r2SCAN+rVV10 predicts that InSc$_7$Se$_{16}$Sn$_4$ (R3m, no. 160) has a density of 5.08 g/cm³, an energy above competing phases of 92 meV/atom and a cohesive energy of 4.53 eV/atom.